Within r2SCAN, Zn₂V₃TiC₂ (space group P3m1, trigonal) is found to have an E_hull of 45 meV/atom, a cohesive energy of 5.07 eV per atom, a D(EF) of 0.65 per eV per atom, a γ_band of 12.24 mJ/(mol K²) and a ρ_calc of 6.03 g/cm^3.